Calculated properties

Q: What does r2SCAN+rVV10 give for CuCsCl3 [#12]?
A: The conduction-band density-of-states effective mass is 3.4 m₀, the effective density of states at the conduction band edge at 300 K is 1.6e+20 cm⁻³, the energy offset of the next same-spin conduction band is 0.14 eV, the energy of the opposite-spin conduction band minimum above the CBM is 4.25 eV, the effective mass of holes is 8.8 m₀ and the effective hole mass for density of states calculations is 5.8 m₀.

Q: What does r2SCAN+rVV10 give for C3H7MgNO7 [#19]?
A: The conduction-band density-of-states effective mass is 6.9 m₀, the effective density of states at the conduction band edge at 300 K is 4.6e+20 cm⁻³, the energy separation between the two lowest conduction bands is 0.00 eV, the effective mass of holes is 5.7 m₀, the effective hole mass for density of states calculations is 10 m₀ and the NV (300 K) is 8.2e+20 cm⁻³.

Task: estimate the r²SCAN result for Ce(CN2)Cl [P21/m].
Answer: conduction-band density-of-states effective mass 43 m₀, effective density of states at the conduction band edge at 300 K 7.2e+21 cm⁻³, energy offset of the next same-spin conduction band 0.00 eV, effective hole mass for density of states calculations 43 m₀, NV (300 K) 7e+21 cm⁻³ and E(VB) − E(VB−1) in the spin channel of the valence-band maximum 0.00 eV

Task: estimate the r²SCAN result for BaTiAs2O8 [#147].
Answer: conduction-band density-of-states effective mass 7.8 m₀, effective density of states at the conduction band edge at 300 K 5.5e+20 cm⁻³, energy separation between the two lowest conduction bands 0.22 eV, effective mass of holes 4.2 m₀, effective hole mass for density of states calculations 8.6 m₀ and NV (300 K) 6.3e+20 cm⁻³

Q: What does r²SCAN give for K4Mo3O7(O2)4·2H2O [#2]?
A: The conduction-band density-of-states effective mass is 11 m₀, the effective density of states at the conduction band edge at 300 K is 8.7e+20 cm⁻³, the energy separation between the two lowest conduction bands is 0.05 eV, the effective mass of holes is 20 m₀, the effective hole mass for density of states calculations is 12 m₀ and the NV (300 K) is 9.9e+20 cm⁻³.

Q: What does r2SCAN+U+rVV10 give for TiTlK2Br6 [#2]?
A: The conduction-band density-of-states effective mass is 1.8 m₀, the effective density of states at the conduction band edge at 300 K is 5.9e+19 cm⁻³, the energy offset of the next same-spin conduction band is 0.08 eV, the energy of the opposite-spin conduction band minimum above the CBM is 0.66 eV, the effective mass of holes is 5.3 m₀ and the effective hole mass for density of states calculations is 3.0 m₀.

Task: estimate the r²SCAN result for K3Ra2AmO6 [C2/m].
Answer: conduction-band density-of-states effective mass 6.0 m₀, effective density of states at the conduction band edge at 300 K 3.7e+20 cm⁻³, energy offset of the next same-spin conduction band 0.04 eV, energy of the opposite-spin conduction band minimum above the CBM 1.44 eV, effective mass of holes 6.8 m₀ and effective hole mass for density of states calculations 7.2 m₀

Task: estimate the r2SCAN+rVV10 result for CO2 [#205].
Answer: conduction-band density-of-states effective mass 0.70 m₀, effective density of states at the conduction band edge at 300 K 1.5e+19 cm⁻³, energy separation between the two lowest conduction bands 1.10 eV, effective mass of holes 5.0 m₀, effective hole mass for density of states calculations 9.5 m₀ and NV (300 K) 7.3e+20 cm⁻³

Q: What does r²SCAN give for PdSi3P4 [#121]?
A: The conduction-band density-of-states effective mass is 0.60 m₀, the effective density of states at the conduction band edge at 300 K is 1.2e+19 cm⁻³, the energy separation between the two lowest conduction bands is 0.34 eV, the effective mass of holes is 0.52 m₀, the effective hole mass for density of states calculations is 3.5 m₀ and the NV (300 K) is 1.7e+20 cm⁻³.

Q: What does r²SCAN give for AgHfB2O6 [#15]?
A: The conduction-band density-of-states effective mass is 9.6 m₀, the effective density of states at the conduction band edge at 300 K is 7.5e+20 cm⁻³, the energy offset of the next same-spin conduction band is 0.00 eV, the effective mass of holes is 4.5 m₀, the effective hole mass for density of states calculations is 5.0 m₀ and the NV (300 K) is 2.8e+20 cm⁻³.

Task: estimate the r²SCAN result for Be3N2 [Ia-3].
Answer: conduction-band density-of-states effective mass 0.60 m₀, effective density of states at the conduction band edge at 300 K 1.2e+19 cm⁻³, energy separation between the two lowest conduction bands 0.00 eV, effective mass of holes 1.1 m₀, effective hole mass for density of states calculations 3.4 m₀ and NV (300 K) 1.6e+20 cm⁻³

Task: estimate the r²SCAN result for Ti6Bi7YO24 [#1].
Answer: conduction-band density-of-states effective mass 1.7 m₀, effective density of states at the conduction band edge at 300 K 5.6e+19 cm⁻³, energy separation between the two lowest conduction bands 0.33 eV, effective mass of holes 7.1 m₀, effective hole mass for density of states calculations 8.2 m₀ and NV (300 K) 5.9e+20 cm⁻³

Q: What does r2SCAN+rVV10 give for ZrFeKSe3 [#11]?
A: The conduction-band density-of-states effective mass is 1.3 m₀, the effective density of states at the conduction band edge at 300 K is 3.6e+19 cm⁻³, the energy offset of the next same-spin conduction band is 0.14 eV, the effective mass of holes is 7.4 m₀, the effective hole mass for density of states calculations is 5.2 m₀ and the NV (300 K) is 2.9e+20 cm⁻³.

Task: estimate the r²SCAN result for IrSc2BiO8 [#65].
Answer: conduction-band density-of-states effective mass 12 m₀, effective density of states at the conduction band edge at 300 K 1e+21 cm⁻³, energy offset of the next same-spin conduction band 0.04 eV, effective mass of holes 3.5 m₀, effective hole mass for density of states calculations 6.0 m₀ and NV (300 K) 3.7e+20 cm⁻³

Task: estimate the r2SCAN+rVV10 result for Zn4CdTe4S [#44].
Answer: conduction-band density-of-states effective mass 0.13 m₀, effective density of states at the conduction band edge at 300 K 1.1e+18 cm⁻³, energy separation between the two lowest conduction bands 1.21 eV, effective mass of holes 0.39 m₀, effective hole mass for density of states calculations 0.92 m₀ and NV (300 K) 2.2e+19 cm⁻³

Task: estimate the r2SCAN+rVV10 result for GaRb4Br7 [#5].
Answer: conduction-band density-of-states effective mass 1.1 m₀, effective density of states at the conduction band edge at 300 K 3e+19 cm⁻³, energy separation between the two lowest conduction bands 1.74 eV, effective mass of holes 19 m₀, effective hole mass for density of states calculations 12 m₀ and NV (300 K) 1.1e+21 cm⁻³

Task: estimate the r2SCAN+rVV10 result for ScBa3P3 [#14].
Answer: conduction-band density-of-states effective mass 2.9 m₀, effective density of states at the conduction band edge at 300 K 1.3e+20 cm⁻³, energy separation between the two lowest conduction bands 0.00 eV, effective mass of holes 2.6 m₀, effective hole mass for density of states calculations 4.5 m₀ and NV (300 K) 2.4e+20 cm⁻³

Task: estimate the r2SCAN+rVV10 result for TiAg2Cs2Se4 [#21].
Answer: conduction-band density-of-states effective mass 0.86 m₀, effective density of states at the conduction band edge at 300 K 2e+19 cm⁻³, energy separation between the two lowest conduction bands 0.34 eV, effective mass of holes 0.81 m₀, effective hole mass for density of states calculations 2.1 m₀ and NV (300 K) 7.6e+19 cm⁻³

Task: estimate the r²SCAN result for ordered Sr0.5Ca0.5H2 [#62].
Answer: conduction-band density-of-states effective mass 1.3 m₀, effective density of states at the conduction band edge at 300 K 3.6e+19 cm⁻³, energy separation between the two lowest conduction bands 0.00 eV, effective mass of holes 1.8 m₀, effective hole mass for density of states calculations 2.0 m₀ and NV (300 K) 7.3e+19 cm⁻³

Q: What does r2SCAN+rVV10 give for ordered Ge0.75Si0.25Te [#31]?
A: The conduction-band density-of-states effective mass is 0.42 m₀, the effective density of states at the conduction band edge at 300 K is 6.8e+18 cm⁻³, the energy separation between the two lowest conduction bands is 0.00 eV, the effective mass of holes is 0.068 m₀, the effective hole mass for density of states calculations is 0.41 m₀ and the NV (300 K) is 6.5e+18 cm⁻³.

Q: What does r²SCAN give for KAuS2O8 [#15]?
A: The conduction-band density-of-states effective mass is 9.7 m₀, the effective density of states at the conduction band edge at 300 K is 7.6e+20 cm⁻³, the energy separation between the two lowest conduction bands is 0.21 eV, the effective mass of holes is 5.2 m₀, the effective hole mass for density of states calculations is 6.9 m₀ and the NV (300 K) is 4.5e+20 cm⁻³.

Task: estimate the r²SCAN result for Bi3O10As2 [#2].
Answer: conduction-band density-of-states effective mass 3.9 m₀, effective density of states at the conduction band edge at 300 K 1.9e+20 cm⁻³, energy offset of the next same-spin conduction band 0.09 eV, effective mass of holes 12 m₀, effective hole mass for density of states calculations 10 m₀ and NV (300 K) 8.2e+20 cm⁻³

Task: estimate the r2SCAN+rVV10 result for CuYSrTeSe2 [#63].
Answer: conduction-band density-of-states effective mass 0.87 m₀, effective density of states at the conduction band edge at 300 K 2e+19 cm⁻³, energy separation between the two lowest conduction bands 0.33 eV, effective mass of holes 0.54 m₀, effective hole mass for density of states calculations 1.0 m₀ and NV (300 K) 2.6e+19 cm⁻³

Q: What does r²SCAN give for In4Ra3O9 [#166]?
A: The conduction-band density-of-states effective mass is 0.22 m₀, the effective density of states at the conduction band edge at 300 K is 2.5e+18 cm⁻³, the energy separation between the two lowest conduction bands is 3.02 eV, the effective mass of holes is 2.7 m₀, the effective hole mass for density of states calculations is 12 m₀ and the NV (300 K) is 1e+21 cm⁻³.

Q: What does r2SCAN+rVV10 give for Fr2SnI6 [Fm-3m]?
A: The conduction-band density-of-states effective mass is 0.22 m₀, the effective density of states at the conduction band edge at 300 K is 2.6e+18 cm⁻³, the energy separation between the two lowest conduction bands is 4.00 eV, the effective mass of holes is 1.2 m₀, the effective hole mass for density of states calculations is 4.8 m₀ and the NV (300 K) is 2.6e+20 cm⁻³.

Q: What does r²SCAN give for MnMg3N3 [#194]?
A: The conduction-band density-of-states effective mass is 5.7 m₀, the effective density of states at the conduction band edge at 300 K is 3.4e+20 cm⁻³, the energy offset of the next same-spin conduction band is 0.31 eV, the effective mass of holes is 0.57 m₀, the effective hole mass for density of states calculations is 5.4 m₀ and the NV (300 K) is 3.1e+20 cm⁻³.

Task: estimate the r²SCAN result for orthorhombic NdP5O14.
Answer: conduction-band density-of-states effective mass 0.57 m₀, effective density of states at the conduction band edge at 300 K 1.1e+19 cm⁻³, energy separation between the two lowest conduction bands 0.33 eV, effective mass of holes 26 m₀, effective hole mass for density of states calculations 11 m₀ and NV (300 K) 9.2e+20 cm⁻³

Q: What does r2SCAN+rVV10 give for Cs3Ag3As2 [R-3m]?
A: The conduction-band density-of-states effective mass is 0.44 m₀, the effective density of states at the conduction band edge at 300 K is 7.3e+18 cm⁻³, the energy separation between the two lowest conduction bands is 0.23 eV, the effective mass of holes is 1.3 m₀, the effective hole mass for density of states calculations is 4.2 m₀ and the NV (300 K) is 2.2e+20 cm⁻³.

Q: What does r2SCAN+U give for ScCo3Ca6O12 [#5]?
A: The conduction-band density-of-states effective mass is 20 m₀, the effective density of states at the conduction band edge at 300 K is 2.3e+21 cm⁻³, the energy offset of the next same-spin conduction band is 0.42 eV, the effective mass of holes is 12 m₀, the effective hole mass for density of states calculations is 12 m₀ and the NV (300 K) is 1.1e+21 cm⁻³.

Q: What does r²SCAN give for wadsleyite (Mg2SiO4) [#74]?
A: The conduction-band density-of-states effective mass is 0.41 m₀, the effective density of states at the conduction band edge at 300 K is 6.5e+18 cm⁻³, the energy separation between the two lowest conduction bands is 2.34 eV, the effective mass of holes is 2.6 m₀, the effective hole mass for density of states calculations is 9.7 m₀ and the NV (300 K) is 7.5e+20 cm⁻³.

Q: What does r2SCAN+rVV10 give for C2H6Br3InSe [#62]?
A: The conduction-band density-of-states effective mass is 3.0 m₀, the effective density of states at the conduction band edge at 300 K is 1.3e+20 cm⁻³, the energy separation between the two lowest conduction bands is 0.00 eV, the effective mass of holes is 2.7 m₀, the effective hole mass for density of states calculations is 5.8 m₀ and the NV (300 K) is 3.5e+20 cm⁻³.

Task: estimate the r²SCAN result for W2Ag3Na3O6F6 [#148].
Answer: conduction-band density-of-states effective mass 2.4 m₀, effective density of states at the conduction band edge at 300 K 9.5e+19 cm⁻³, energy separation between the two lowest conduction bands 0.33 eV, effective mass of holes 6.6 m₀, effective hole mass for density of states calculations 14 m₀ and NV (300 K) 1.3e+21 cm⁻³